Calculated properties

Formula & Symmetry & System & Theory & Remark & Result \\
\hline
53.8La₂O₃·46.2HfO₂ glass & - & - & r2SCAN+rVV10 & a learned potential made the glass & cv (harmonic, 500 K) 0.346 J/(g K); cv (harmonic, 600 K) 0.354 J/(g K) \\
InAuPdLa & R3m & - & DFT-r2SCAN & - & absorption cross section per unit volume of a small sphere in water from 400 to 700 nm 25 μm²/μm³; absorption cross section per unit volume of a small sphere in water from 700 to 1350 nm 5.6 μm²/μm³ \\
Ca₂VP₃O₁₁ & P2₁/c & - & r2SCAN+U & - & C46 0.1 GPa \\
Zr₂Se₃Te & - & neutral tellurium-site vacancy in a sheet, 36-atom cell, μi = μi(pure element) & DFT-HSE06 & doubtful: it includes the strain energy of another functional's geometry & ΔEf 2.4 eV \\
Ti₃MnSe₆ & R-3 & - & DFT-r2SCAN & - & magnetization 0.17 T; spin polarisation at the Fermi level -89 % \\
In₃AuO₆ & P-1 & - & DFT-r2SCAN & - & density 8.56 g cm⁻³; formation energy with respect to competing phases 31 meV atom⁻¹; cohesive energy per atom 4.17 eV atom⁻¹ \\
VYI₅ & P2/c & - & r2SCAN+U+rVV10 & - & calculated minimum vertical gap between the valence and conduction bands 2.43 eV \\
Sn₃KAs₃ & Pnma & - & r2SCAN+rVV10 & - & rigidity modulus 16.8 GPa; Young's modulus (Y) 40.6 GPa; Poisson's coefficient ν 0.21; density 5.08 g cm⁻³; bulk modulus B 20.9 GPa; elastic anisotropy (universal index) 1.3 \\
Cu₆OF₁₁ & P1 & - & DFT-r2SCAN & - & magnetic moment per atom 0.1 Bohr magnetons per atom \\
Al₃MgLa & I-4m2 & - & DFT-r2SCAN & - & C11 110 GPa; C12 35.8 GPa; C13 45.7 GPa; C33 111 GPa; C44 46.9 GPa; C66 49.8 GPa \\
RhMgAc₂O₆ & P2₁/c & - & DFT-HSE06 & - & calculated minimum vertical gap between the valence and conduction bands 1.51 eV \\
Ba3B6O11F2 & P21 & (10-1) surface, ending in O over Ba, O and B, from the bulk band edges & DFT-HSE06 & - & surface electron affinity (EA) -0.6 eV \\
ScMg3Cu8 & P3m1 & - & DFT-r2SCAN & - & closest Cu–Cu contact distance 2.43 angstrom; minimum magnesium–copper bond distance d_min 2.83 angstrom; minimum scandium–copper bond distance d_min 2.89 angstrom \\
ZnN₂O₆ & R-3 & - & r2SCAN shifted to the HSE06 gap & - & real part of the refractive index at 589 nm with the electric field perpendicular to c 1.75; refractive index nc at 589 nm 1.69 \\
InPd₇(114) & I4/mmm & - & RPBE & on (114) & activation barrier Ea for dissociating gaseous H₂S on the surface, calculated with the RPBE functional 0.00 eV \\
SnGa₂Rh & Cmcm & - & DFT-r2SCAN & - & unscreened intraband plasma energy 4.73 eV; smallest principal Drude plasma energy ħω_p 4.10 eV; energy of the lowest plasmon mode 15.28 eV; LSPR quality factor −ε′/ε″ (λ = 633 nm) 0.06; solar absorptance of an opaque sample 38 %; luminous transmittance T_lum for a 10 nm thin film 16 % \\
Rb2InI3 & C2/m & - & r2SCAN+rVV10 & - & ΔHf -1.3 eV atom⁻¹ \\
Zn₅Ag₂La & Immm & - & DFT-r2SCAN & - & D(EF) 0.46 per eV per atom \\
Pt3CuZn & C2/c & - & DFT-r2SCAN & - & atomic volume 14 Å3/atom \\
BiSrS₂F & P4/nmm & neutral fluorine-site vacancy, F-rich & r2SCAN+rVV10 & - & ΔEf 4.9 eV \\
C₄H₁₀N₂O₁₀Zn & C2/c & - & r2SCAN+rVV10 & - & number of 2p electrons per nitrogen atom in filled states 1.8; nitrogen 2p band centre (filled states only, valence band top at zero) -7.82 eV; number of 1s electrons per hydrogen atom in filled states 0.6; hydrogen 1s band centre (filled states only, valence band top at zero) -5.26 eV; number of 3d electrons per zinc atom in filled states 10; zinc 3d band centre (filled states only, valence band top at zero) -4.02 eV \\
Cr₂MnTl₃S₆ & C2/m & - & DFT-r2SCAN & - & average QTAIM atomic volume of Tl 26.4 Å^3; average QTAIM atomic volume of Mn 10.3 Å^3; average QTAIM atomic volume of Cr 10.0 Å^3; average QTAIM atomic volume of S 23.4 Å^3 \\
AgK₅O₂S & P4/mmm & silver-site vacancy & DD-RSH-CAM & - & E(2+/+) - E_VBM 0.78 eV; E_CBM - E(2+/+) 3.91 eV; E(+/0) - E_VBM 2.48 eV; E_CBM - E(+/0) 2.21 eV; E(0/−) - E_VBM 3.32 eV; E_CBM - E(0/−) 1.38 eV \\
MgHf2CoIr2Al2 & P-4m2 & - & DFT-r2SCAN & - & main component Vzz of the EFG tensor at Co 0.49 ×10²¹ V/m²; asymmetry parameter η of the Co EFG tensor 0.00; Co quadrupolar coupling constant CQ (absolute value) 5.02 MHz; maximum cobalt nuclear quadrupole resonance (NQR) frequency 1.08 MHz \\